Simulation summary

ZnFe$_{6}$As [Fm$\bar{3}$m, cubic] was studied in r²SCAN, where its conventional cell volume (Z = 4) equals 394.6 Å³ and its volume per atom equals 12.33 Å³.

Within r2SCAN+D3(BJ), GeGa$_{2}$Te$_{4}$ [R$\bar{3}$m, rhombohedral] is found to have a conventional cell volume (hexagonal axes) of 570.6 Å³ and a number of atoms in the cell of 21.

Within PET-OMat-S+D3(BJ) (machine-learned potential), Hg$_{3}$S$_{2}$Se [C2, monoclinic] is found to have a conventional cell volume (12 atoms) of 293.8 Å³.

Within r2SCAN+rVV10, BaSb$_{2}$O$_{4}$ [C2/c, monoclinic] is found to have a conventional cell volume (84 atoms) of 1467 Å³.

Cs5K3S2Se2 [Cm] was studied in r²SCAN, where its conventional cell volume equals 1047 Å³ and its number of formula units Z equals 2.

Within r²SCAN, Cd$_{2}$PtLi$_{2}$ [R$\bar{3}$m, rhombohedral] is found to have a conventional cell volume (hexagonal axes) of 252.4 Å³, a number of formula units Z of 3 and a volume per atom of 16.83 Å³.

NbTaCs$_{6}$Se$_{8}$ [P$\bar{4}$3m, cubic] was studied in PBEsol, where its conventional cell volume equals 631.8 Å³, its number of formula units Z equals 1 and its volume per atom equals 39.48 Å³.

Within PET-OMat-S (machine-learned potential), EuSeS [Cm, monoclinic] is found to have a conventional cell volume (12 atoms) of 317.9 Å³.

GaAuO$_{2}$ [P6$_{3}$/mmc, hexagonal] was studied in r²SCAN, where its conventional cell volume equals 96.24 Å³ and its number of formula units Z equals 2.

Within r2SCAN+rVV10, CuPtWTi [Pmmm, orthorhombic] is found to have a conventional cell volume (4 atoms) of 57.36 Å³ and a volume per atom of 14.34 Å³.

Al$_{3}$CuFe$_{2}$ [P4/mmm, tetragonal] was studied in MACE-MPA-0 (machine-learned potential), where its conventional cell volume equals 72.36 Å³, its number of formula units Z equals 1 and its volume per atom equals 12.06 Å³.

Within r²SCAN, Rh$_{3}$MnMo$_{2}$ [P4/mmm, tetragonal] is found to have a conventional cell volume (Z = 1) of 85.86 Å³.

Within LDA, GaAlInBP$_{4}$ [Pm, monoclinic] is found to have a conventional cell volume of 150.3 Å³ and a number of atoms in the cell of 8.

Al$_{9}$Au$_{4}$La$_{11}$ [Cmmm, orthorhombic] was studied in r²SCAN, where its conventional cell volume equals 1276 Å³ and its number of atoms in the cell equals 48.

Within PET-MAD-S 1.6 (machine-learned potential), Mo$_{2}$Ba$_{4}$S$_{5}$O$_{3}$ [C2/m, monoclinic] is found to have a conventional cell volume (Z = 2) of 586.4 Å³.

Within r²SCAN, Pb$_{4}$Te$_{3}$Se [Pm$\bar{3}$m, cubic] is found to have a conventional cell volume of 269.2 Å³ and a number of formula units Z of 1.

Sn$_{2}$Au [R$\bar{3}$m, rhombohedral] was studied in PET-OMat-S (machine-learned potential), where its conventional cell volume (hexagonal axes, Z = 3) equals 234.5 Å³.

Within BEEF-vdW, Fe3Pd [P2/m] is found to have a conventional cell volume of 52.62 Å³ and a number of formula units Z of 1.

ZrSr$_{3}$Si$_{2}$O$_{9}$ [P2$_{1}$/c, monoclinic] was studied in r²SCAN, where its conventional cell volume (Z = 4) equals 861.6 Å³ and its volume per atom equals 14.36 Å³.

In$_{2}$Au$_{4}$SbBi [Fmmm, orthorhombic] was studied in PBEsol, where its conventional cell volume equals 738.0 Å³ and its number of atoms in the cell equals 32.

La2BiO2 [I4/mmm] was studied in r²SCAN, where its conventional cell volume (10 atoms) equals 236.7 Å³.

Within PET-MAD-S 1.6+D3(BJ) (machine-learned potential), Hg$_{3}$Cd$_{2}$Te$_{5}$ [R3m, rhombohedral] is found to have a conventional cell volume (hexagonal axes) of 1041 Å³ and a number of formula units Z of 3.

Within HSE06, Ga$_{2}$InTlP$_{4}$ [I$\bar{4}$, tetragonal] is found to have a conventional cell volume of 370.6 Å³, a number of formula units Z of 2 and a volume per atom of 23.16 Å³.

CrHfC [P3m1, trigonal] was studied in r²SCAN, where its conventional cell volume equals 40.48 Å³, its number of atoms in the cell equals 3 and its volume per atom equals 13.49 Å³.